With r²SCAN+rVV10, we obtain for GeSiAsP (P3m1) a Ge 4s PDOS per atom integrated over occupied states of 1.3, a VBM-referenced center of mass of the occupied Ge 4s partial DOS of -9.88 eV, a Ge 4p PDOS per atom integrated over occupied states of 2.6, a Si 3p PDOS per atom integrated over occupied states of 2.5, an As 4s PDOS per atom integrated over occupied states of 1.7 and a VBM-referenced center of mass of the occupied As 4s partial DOS of -10.85 eV.
Calculations on La2CuGe2 (C2/m) with DFT (r2SCAN) yield a Ge 4s PDOS per atom integrated over occupied states of 1.4, an occupied Ge 4s band centre relative to E_F of -8.47 eV, a Ge 4p PDOS per atom integrated over occupied states of 3.0 and an occupied Ge 4p band centre relative to E_F of -2.31 eV.